LaPd2Au in P4/mmm was studied in r²SCAN, where its states at the Fermi level per eV per atom of its element (La 5d) equals 0.20, its states at the Fermi level per eV per atom of its element (La 4f) equals 0.034, its states at the Fermi level per eV per atom of its element (Pd 4d) equals 0.10 and its states at the Fermi level per eV per atom of its element (Au 5d) equals 0.039.
rhombohedral Ag$_3$Al$_4$ in R$\bar{3}$m, rhombohedral was studied in r²SCAN, where its states at the Fermi level per eV per atom of its element (Ag 4d) equals 0.048 and its states at the Fermi level per eV per atom of its element (Al 3p) equals 0.27.
tetragonal GaMg$_5$Sn in P4/mmm, tetragonal was studied in r²SCAN, where its states at the Fermi level per eV per atom of its element (Ga 4s) equals 0.055, its states at the Fermi level per eV per atom of its element (Ga 4p) equals 0.14, its states at the Fermi level per eV per atom of its element (Sn 5s) equals 0.031 and its states at the Fermi level per eV per atom of its element (Sn 5p) equals 0.17.
cubic CuMgNi$_4$ in F$\bar{4}$3m, cubic was studied in r²SCAN, where its states at the Fermi level per eV per atom of its element (Ni 3d) equals 0.78 and its states at the Fermi level per eV per atom of its element (Cu 3d) equals 0.083.
La2Ni4SnGe3 in P-4m2 was studied in r²SCAN, where its states at the Fermi level per eV per atom of its element (La 5d) equals 0.72, its states at the Fermi level per eV per atom of its element (La 4f) equals 0.088, its states at the Fermi level per eV per atom of its element (Ni 3d) equals 0.69, its states at the Fermi level per eV per atom of its element (Sn 5s) equals 0.051, its states at the Fermi level per eV per atom of its element (Sn 5p) equals 0.29 and its states at the Fermi level per eV per atom of its element (Ge 4s) equals 0.039.
orthorhombic Ag$_2$Ca$_5$Si$_2$ in Cmce, orthorhombic was studied in r²SCAN, where its states at the Fermi level per eV per atom of its element (Ca 3d) equals 0.46, its states at the Fermi level per eV per atom of its element (Ag 4d) equals 0.015 and its states at the Fermi level per eV per atom of its element (Si 3p) equals 0.33.
cubic CaO$_6$Ra$_2$Re in Fm$\bar{3}$m, cubic was studied in r²SCAN, where its states at the Fermi level per eV per atom of its element (Ra 6d) equals 0.079, its states at the Fermi level per eV per atom of its element (Ca 3d) equals 0.11, its states at the Fermi level per eV per atom of its element (Re 5d) equals 1.87 and its states at the Fermi level per eV per atom of its element (O 2p) equals 0.19.
Within r2SCAN+U, triclinic F$_3$Mn$_8$O$_{13}$ in P1, triclinic is found to have a states at the Fermi level per eV per atom of its element (Mn 3d) of 0.073, a states at the Fermi level per eV per atom of its element (O 2p) of 0.038 and a states at the Fermi level per eV per atom of its element (F 2p) of 0.018.
Sr2InSnO6 in P21/c was studied in r²SCAN, where its states at the Fermi level per eV per atom of its element (Sr 4d) equals 0.057, its states at the Fermi level per eV per atom of its element (In 5s) equals 0.006, its states at the Fermi level per eV per atom of its element (In 5p) equals 0.010, its states at the Fermi level per eV per atom of its element (Sn 5s) equals 0.003, its states at the Fermi level per eV per atom of its element (Sn 5p) equals 0.007 and its states at the Fermi level per eV per atom of its element (O 2p) equals 1.05.
tetragonal Ga$_4$Mn$_2$Y in I4/mmm, tetragonal was studied in r²SCAN, where its states at the Fermi level per eV per atom of its element (Y 4d) equals 0.65, its states at the Fermi level per eV per atom of its element (Mn 3d) equals 0.52, its states at the Fermi level per eV per atom of its element (Ga 4s) equals 0.032 and its states at the Fermi level per eV per atom of its element (Ga 4p) equals 0.17.
Within r²SCAN, orthorhombic PtS$_4$Sc$_6$ in Cmcm, orthorhombic is found to have a states at the Fermi level per eV per atom of its element (Pt 5d) of 0.16, a states at the Fermi level per eV per atom of its element (Sc 3d) of 0.65 and a states at the Fermi level per eV per atom of its element (S 3p) of 0.058.
Within r²SCAN, tetragonal B$_{12}$LaSc in P4/mmm, tetragonal is found to have a states at the Fermi level per eV per atom of its element (La 5d) of 0.28, a states at the Fermi level per eV per atom of its element (La 4f) of 0.12, a states at the Fermi level per eV per atom of its element (Sc 3d) of 0.88 and a states at the Fermi level per eV per atom of its element (B 2p) of 0.055.
rhombohedral AgPd$_2$Sr in R$\bar{3}$m, rhombohedral was studied in r²SCAN, where its states at the Fermi level per eV per atom of its element (Sr 4d) equals 0.21, its states at the Fermi level per eV per atom of its element (Pd 4d) equals 0.22 and its states at the Fermi level per eV per atom of its element (Ag 4d) equals 0.038.
Within r²SCAN, trigonal BNb$_{10}$Si$_6$ in P$\bar{3}$1m, trigonal is found to have a states at the Fermi level per eV per atom of its element (Nb 4d) of 0.57, a states at the Fermi level per eV per atom of its element (Si 3p) of 0.084 and a states at the Fermi level per eV per atom of its element (B 2p) of 0.060.
orthorhombic ErFeB$_{4}$ (erbium iron boride) in Pbam, orthorhombic was studied in r²SCAN, where its states at the Fermi level per eV per atom of its element (Er 5d) equals 0.15, its states at the Fermi level per eV per atom of its element (Fe 3d) equals 0.59 and its states at the Fermi level per eV per atom of its element (B 2p) equals 0.092.
orthorhombic Al$_4$Au$_2$Sr in Pnma, orthorhombic was studied in r²SCAN, where its states at the Fermi level per eV per atom of its element (Sr 4d) equals 0.37, its states at the Fermi level per eV per atom of its element (Au 5d) equals 0.057 and its states at the Fermi level per eV per atom of its element (Al 3p) equals 0.28.